Calculations on VMn6Ge in P4/mmm, #123 with r2SCAN meta-GGA yield an interband part of Im ε(ω) at a photon energy of 0.5 eV of 45, an interband part of Im ε(ω) at a photon energy of 0.75 eV of 23, an interband part of Im ε(ω) at a photon energy of 1 eV of 22, an interband part of Im ε(ω) at a photon energy of 1.25 eV of 23, an interband part of Im ε(ω) at a photon energy of 1.5 eV of 19 and an interband part of Im ε(ω) at a photon energy of 2 eV of 16. Calculations on Pt8Zn2Al in C2/m, #12 with r2SCAN meta-GGA yield an interband part of Im ε(ω) at a photon energy of 0.5 eV of 89, an interband part of Im ε(ω) at a photon energy of 0.75 eV of 64, an interband part of Im ε(ω) at a photon energy of 1 eV of 50, an interband part of Im ε(ω) at a photon energy of 1.25 eV of 46, an interband part of Im ε(ω) at a photon energy of 1.5 eV of 39 and an interband part of Im ε(ω) at a photon energy of 2 eV of 27. With r2SCAN meta-GGA, we obtain for Zr3N2S in P6_3/mmc, #194 an interband part of Im ε(ω) at a photon energy of 0.5 eV of 74, an interband part of Im ε(ω) at a photon energy of 0.75 eV of 65, an interband part of Im ε(ω) at a photon energy of 1 eV of 61, an interband part of Im ε(ω) at a photon energy of 1.25 eV of 50, an interband part of Im ε(ω) at a photon energy of 1.5 eV of 38 and an interband part of Im ε(ω) at a photon energy of 2 eV of 24. With r2SCAN meta-GGA, we obtain for Sr2Al3Ge in R-3m, #166 an interband part of Im ε(ω) at a photon energy of 3 eV of 13 and an interband part of Im ε(ω) at a photon energy of 5 eV of 6.4. With r2SCAN meta-GGA, we obtain for TiRhIrCu in F-43m, #216 an interband part of Im ε(ω) at a photon energy of 3 eV of 24 and an interband part of Im ε(ω) at a photon energy of 5 eV of 8.7. Calculations on Zr2IrZn16 in R3m, #160 with r2SCAN meta-GGA yield an interband part of Im ε(ω) at a photon energy of 3 eV of 21 and an interband part of Im ε(ω) at a photon energy of 5 eV of 9.8. Calculations on Nb4SiC2 in Cmcm with r2SCAN meta-GGA yield an interband part of Im ε(ω) at a photon energy of 0.5 eV of 86, an interband part of Im ε(ω) at a photon energy of 0.75 eV of 63, an interband part of Im ε(ω) at a photon energy of 1 eV of 43, an interband part of Im ε(ω) at a photon energy of 1.25 eV of 30, an interband part of Im ε(ω) at a photon energy of 1.5 eV of 29 and an interband part of Im ε(ω) at a photon energy of 2 eV of 28. With r2SCAN meta-GGA, we obtain for Mg5Pt2AgIn2 in P4/mbm an interband part of Im ε(ω) at a photon energy of 3 eV of 5.9 and an interband part of Im ε(ω) at a photon energy of 5 eV of 3.5. With r2SCAN meta-GGA, we obtain for Ca2GeN2 in P42/mbc an interband part of Im ε(ω) at a photon energy of 0.5 eV of 21, an interband part of Im ε(ω) at a photon energy of 0.75 eV of 7.1, an interband part of Im ε(ω) at a photon energy of 1 eV of 2.2, an interband part of Im ε(ω) at a photon energy of 1.25 eV of 0.96, an interband part of Im ε(ω) at a photon energy of 1.5 eV of 0.81 and an interband part of Im ε(ω) at a photon energy of 2 eV of 1.8. Calculations on Hf4C3S in P6_3/mmc, #194 with r2SCAN meta-GGA yield an interband part of Im ε(ω) at a photon energy of 0.5 eV of 52, an interband part of Im ε(ω) at a photon energy of 0.75 eV of 36, an interband part of Im ε(ω) at a photon energy of 1 eV of 34, an interband part of Im ε(ω) at a photon energy of 1.25 eV of 31, an interband part of Im ε(ω) at a photon energy of 1.5 eV of 24 and an interband part of Im ε(ω) at a photon energy of 2 eV of 12. With r2SCAN meta-GGA, we obtain for Mg6Rh5 in Immm, #71 an interband part of Im ε(ω) at a photon energy of 3 eV of 8.5 and an interband part of Im ε(ω) at a photon energy of 5 eV of 4.3. With r2SCAN meta-GGA, we obtain for RhZn2 in Pnma, #62 an interband part of Im ε(ω) at a photon energy of 3 eV of 9.9 and an interband part of Im ε(ω) at a photon energy of 5 eV of 9.5.